First-principles data

formula	symmetry	theory	result
HfOSe	No. 129	vdW-DF-cx	volume of the unit cell 86.88 Å³; number of atoms in the cell 6
Pb5Sb2OTe	No. 123	N12	volume of the unit cell (Z = 1) 267.2 Å³; volume per atom 29.69 Å³
Sn7SiO16	R-3	r²SCANh	volume of the unit cell (hexagonal axes, 72 atoms) 751.7 Å³
MnRhPdAl	No. 119	r2SCAN	volume of the unit cell (Z = 2) 112.1 Å³
Ta2WCP	Cmcm	r2SCAN	volume of the unit cell (Z = 4) 270.6 Å³
C14H14BrNO5	No. 4	r²SCAN+rVV10	volume of the unit cell 681.1 Å³; number of atoms in the cell 70; volume per atom 9.730 Å³
WSiO4	No. 109	MACE-MPA-0 (machine-learned potential)	volume of the unit cell (Z = 4) 244.0 Å³
LaAg9Zn3	No. 12	r2SCAN	volume of the unit cell 470.6 Å³; number of atoms in the cell 26
MnAu2	I4/mmm	PBE	volume of the unit cell 101.5 Å³; number of formula units Z 2
Ba2Te3	No. 2	r2SCAN	volume of the unit cell (5 atoms) 213.6 Å³
InGa2AlP4	Pm	GFN1-xTB (tight binding)	volume of the unit cell 183.2 Å³; number of atoms in the cell 8
Ti3Ru2Tl3	No. 189	PBEsol	volume of the unit cell 141.5 Å³; number of atoms in the cell 8